- gasparite-(La) (LaAsO4), (0 1 0) facet, terminated by half a plane of O over O: r²SCAN surface energy γ 0.64 J/m²
- Nb2Na2Se3Te (P3m1): r²SCAN m_h* (harmonic average over directions) 0.742 m0, Voigt–Reuss–Hill shear modulus 41.11 GPa, E_VRH 101.4 GPa, C11 129.7 GPa, C12 37.64 GPa